DFT results

With r2SCAN, we obtain for Zr₅VSb₂ (zirconium vanadium antimonide) (I4/mcm, #140) a bulk modulus of 105 GPa.
With r2SCAN+rVV10, we obtain for LaOI (P4/nmm, #129) a vibrational free energy (50 K) of 35 meV/atom, a vibrational free energy (100 K) of 30 meV/atom, a vibrational free energy (200 K) of 9 meV/atom, a vibrational free energy (298 K) of -22 meV/atom, a vibrational free energy (600 K) of -159 meV/atom and a vibrational free energy (1000 K) of -400 meV/atom.
Calculations on p-type conduction in Bi₄Ti₃O₁₂ (bismuth titanium oxide) (Aea2, #41) with r2SCAN with spin–orbit coupling (remark: The holes are so heavy that they may hop rather than move in bands, which the calculation assumes) yield a Seebeck coefficient at 600 K (doping 1e+18 per cm³) of 800 μV/K, a Seebeck coefficient at 600 K (doping 1e+19 per cm³) of 602 μV/K, a Seebeck coefficient at 600 K (doping 1e+20 per cm³) of 403 μV/K and a Seebeck coefficient at 600 K (doping 1e+21 per cm³) of 202 μV/K.
Calculations on RbK3Au2Bi2 (Pm) with r2SCAN with spin–orbit coupling yield a valence spin splitting of 56 meV, a conduction spin splitting of 23 meV and a conduction spin splitting coefficient α of 0.59 eV Å.